{"compound": "ilmenite SnMgO3", "method": "derived from HSE06, and from the study of self-trapping (r2SCAN+rVV10, with the carrier's self-interaction removed), with any spin-orbit correction", "calculated bandgap with any SOC correction, minus the depth of the hole polaron level [eV]": 2.78}
{"compound": "orthorhombic yttrium tantalum oxide YTa3O9", "space_group": "#26", "method": "derived from HSE06, and from the study of self-trapping (r2SCAN, with the carrier's self-interaction removed), with any spin-orbit correction", "calculated bandgap with any SOC correction, minus the depth of the hole polaron level [eV]": 2.33}